Computed values

We ran r2SCAN+rVV10 on cubic CTeY₃ [Pm3̄m] and found that its total magnetic moment per atom is 0.00 μB per atom.
When Ca2YAgS4 [P2/m] is calculated with DFT-r2SCAN, the computed band gap is 1.29 eV.
We ran r2SCAN with HSE06 band edges on O vacancy in X2-Y2SiO5 [C2/c] (site 8f at 0.09 0.5 0.14, in the growth that favours it most) (remark: further charges may be stable) and found that its formation energy with the Fermi level at midgap is 0.51 eV.
When triclinic La₅Mo₂O₁₂ [P1] is calculated with r2SCAN+U, the effective hole mass along a direction 3 degrees from the crystallographic b axis is 5.7 m_0.
When Mg2HgCdSe4 [I-42m] is calculated with DFT-HSE06, the computed band gap is 1.94 eV.
When tetragonal B₂GaN₂P [I4̄m2] is calculated with DFT-r2SCAN, the frequency of the lowest Γ-point optical mode (negative values denote imaginary frequencies) is 193.5 cm⁻¹.
When tetragonal Cd₂GeTe₄ [I4̄] is calculated with r2SCAN+rVV10 shifted to the HSE06 gap, the long-wavelength limit of the optical refractive index n_∞ is 3.07, the high-frequency dielectric constant is 9.43, the RI at 589 nm is 4.00, the long-wavelength Δn is 0.039, the birefringence at a wavelength of 589 nm is 0.227 and the absorption threshold for vertical transitions at α = 1 μm⁻¹ is 1.37 eV.
When orthorhombic BiCuNiSe₃ [P2₁2₁2₁] is calculated with r2SCAN shifted to the HSE06 gap, the long-wavelength limit of the optical refractive index n_∞ is 4.30, the high-frequency dielectric constant is 18.5, the RI at 589 nm is 4.51, the long-wavelength Δn is 0.259, the birefringence at a wavelength of 589 nm is 0.486 and the absorption threshold for vertical transitions at α = 1 μm⁻¹ is 1.22 eV.